First-principles data

crystal & symmetry & functional & vibrational entropy S_vib at T = 50 K [J/(mol K)] & vibrational entropy S_vib at T = 100 K [J/(mol K)] & vibrational entropy S_vib at T = 200 K [J/(mol K)] & vibrational entropy S_vib at T = 298 K [J/(mol K)] & vibrational entropy S_vib at T = 600 K [J/(mol K)] & vibrational entropy S_vib at T = 1000 K [J/(mol K)] \\
\hline
Ca2Cu3O5 & Cmmm & r2SCAN meta-GGA & 11 & 52 & 144 & 220 & 377 & 500 \\
AuInS & No. 14 & r2SCAN meta-GGA & 20.1 & 47.1 & 87.6 & 114.9 & 165.6 & 203.4 \\
Co6GaAl5 & Cmmm & r2SCAN meta-GGA & 6 & 48 & 163 & 260 & 454 & 602 \\
KAg₂IrCl₆ & No. 148 & r²SCAN+rVV10 & 75 & 166 & 302 & 393 & 562 & 688 \\